1. BeZnCd2SeTe3 (Amm2): PBEsol (remark: doubtful) average electronic part of the relative permittivity 8.444, polarization-averaged long-wavelength refractive index 2.906